Computed values

a-La₂₀Al₂₀O₆₀ (at.%), substitutional carbon impurity at the aluminum site, mean over sites, Fermi level at the valence band's top, against graphite and fcc Al
functional: r²SCAN
remark: the same calculation in HSE06 failed its lab check; a learned potential made the glass
formation energy of the +1 charge state: 3.45 eV
formation energy of the 0 charge state: 7.15 eV
formation energy of the -1 charge state: 9.68 eV

a-Hf₁₆.₆₇Si₁₆.₆₇O₆₆.₆₇ (at.%), substitutional phosphorus impurity at the hafnium site, mean over sites, Fermi level at the valence band's top, against black P and hcp Hf
functional: r²SCAN
remark: the same calculation in HSE06 failed its lab check; a learned potential made the glass
formation energy of the +1 charge state: 2.78 eV
formation energy of the 0 charge state: 6.57 eV
formation energy of the -1 charge state: 8.53 eV

a-Si₃₃.₃₃O₆₆.₆₇ (at.%), lithium at an interstitial site, mean over sites, Fermi level at the valence band's top, against bcc Li
functional: r²SCAN
remark: the same calculation in HSE06 failed its lab check; a learned potential made the glass
formation energy of the +1 charge state: -4.77 eV
formation energy of the 0 charge state: 0.92 eV

a-Al₄₂.₈₆N₁₄.₂₉O₄₂.₈₆ (at.%), chlorine at an interstitial site, mean over sites, Fermi level at the valence band's top, against Cl2 molecules
functional: r²SCAN
remark: the same calculation in HSE06 failed its lab check in oxides; a learned potential made the glass
formation energy of the +1 charge state: 0.59 eV
formation energy of the 0 charge state: 1.44 eV
formation energy of the -1 charge state: 2.07 eV